{"compound": "orthorhombic Cl1 I5 Mn2", "space_group": "Amm2, #38", "method": "rev-vdW-DF2", "remark": "another spin order may be lower", "magnetic moment [μB/formula unit]": 7.99}
{"compound": "CrAsO4", "space_group": "I-4", "method": "PBE", "remark": "another spin order may be lower", "total magnetic moment [μB per formula unit]": 3.0}
{"compound": "monoclinic Lu1 N4 Sr2 Ta1", "space_group": "P2/m, #10", "method": "HSE06", "net moment [μB per formula unit]": 0.00}
{"compound": "L10-ordered MnIr", "method": "r2SCAN", "net moment [μB/formula unit]": 0.00}
{"compound": "ScVSi", "space_group": "P4/nmm", "method": "r2SCAN", "remark": "the magnetic order is undecided", "magnetic moment [μB/formula unit]": 0.59}
{"compound": "trigonal Co3 Mo4 Ni3", "space_group": "P3m1, #156", "method": "optPBE-vdW", "remark": "another spin order may be lower", "total spin moment [μB per formula unit]": 4.80}
{"compound": "LiPtGa2", "space_group": "Fm-3m", "method": "r2SCAN", "net moment [μB per formula unit]": 0.00}
{"compound": "rhombohedral Hf3 Mg3 Ni15 Si7", "space_group": "R3m, #160", "method": "r2SCAN", "total spin moment [μB/formula unit]": 0.00}
{"compound": "CrCo2Si", "space_group": "Fm-3m", "method": "PBEsol", "total spin moment [μB/formula unit]": 4.0}
{"compound": "wurtz-stannite Cu2MnSiS4", "method": "r2SCAN", "total spin moment per formula unit [μB]": 0.00}
{"compound": "monoclinic Ag1 In1 S1 Se1", "space_group": "C2, #5", "method": "r2SCAN+rVV10", "total magnetic moment per formula unit [μB]": 0.00}
{"compound": "triclinic Cr1 Mg3 O36 V16", "space_group": "P1, #1", "method": "r2SCAN+U", "remark": "the magnetic order is undecided", "net magnetic moment [μB per formula unit]": 0.00}